## perovskite NdScO$_3$, temperature: 300 K
r²SCAN results
intragrain lattice thermal conductivity along a for a grain size of 100 nm: 3.0 W/mK
b-axis κ$_{ph}$ within one 100 nm crystallite: 3.2 W/mK
lattice contribution to the thermal conductivity along c within one grain of size 100 nm: 3.3 W/mK